| Formula | Symmetry | Functional | Result |
|---|---|---|---|
| monoclinic potassium hexafluorocobaltate(III) | C2/m, #12 | r2SCAN+U shifted to the HSE06 gap | refractive index at 589 nm for light polarized at 49° to a 1.46; refractive index along the b axis at 589 nm 1.47; refractive index at 589 nm at 16° to the c axis 1.47 |
| tetragonal Au2SrO2 | I4_1/amd, #141 | r2SCAN shifted to the HSE06 gap | ordinary refractive index at 589 nm 2.79; refractive index n in the crystallographic c direction at λ = 589 nm 2.65 |